formula	functional	remark	vibrational thermal conductivity at 300 K [W/(m K)]
a-Fe-Co-B-P (20 at.% Co, 16 at.% B and 8 at.% P, balance Fe)	r2SCAN	a learned potential made the glass; this method failed its lab check	0.90
a-Fe-B-P (10 at.% B and 9 at.% P, balance Fe)	r2SCAN	a learned potential made the glass; this method failed its lab check	0.90